At the hybrid DFT (HSE06) level, HgCd3Se2Te2 in R3m shows a cell volume per atom of 32 Å3/atom.
According to DFT (r2SCAN), K2BaTa2O7 in I4/mmm has an enthalpy of formation of -3.0 eV atom⁻¹.
At the DFT (r2SCAN) level, KSn2(PO4)3 in R-3 shows a gravimetric heat capacity at constant volume (298 K) of 0.527 J g⁻¹ K⁻¹.
According to DFT (r2SCAN), Hf2Fe3Ru in P63/mmc has an average net Bader charge per Hf atom of 1.41 e, an average net Bader charge per Fe atom of -0.44 e and an average net Bader charge per Ru atom of -1.50 e.
According to DFT (r2SCAN), Bi(SeO3)Br in P212121 has an average QTAIM atomic volume of Bi of 19.6 Å³, an average QTAIM atomic volume of Se of 16.1 Å³, an average QTAIM atomic volume of Br of 34.8 Å³ and an average QTAIM atomic volume of O of 15.3 Å³.
At the DFT (r2SCAN) level, BiPtSbO6 in P-31c shows a mean Bi on-site force constant of 133 N/m, a mean Pt on-site force constant of 706 N/m, a mean Sb on-site force constant of 541 N/m and a mean O on-site force constant of 218 N/m.
At the r²SCAN+U level, K2Mn(SO4)2·4H2O in P-1 shows a per-atom electron population of the occupied K(3p) states of 6.0, a normalized first moment of the occupied K 3p projected density of states about the VBM of -11.97 eV, a per-atom electron population of the occupied Mn(3d) states of 5.2, a normalized first moment of the occupied Mn 3d projected density of states about the VBM of -1.77 eV, a per-atom electron population of the occupied H(1s) states of 0.4 and a normalized first moment of the occupied H 1s projected density of states about the VBM of -8.07 eV.
At the DFT (r2SCAN) level, Tl2Cu2TiS4 in P42/mcm shows a hull distance of 0.0 meV/atom, a cohesive energy of 4.00 eV atom⁻¹, a density ρ of 5.92 g/cm³ and a heat of formation with spin-orbit effects included of -0.799 eV atom⁻¹.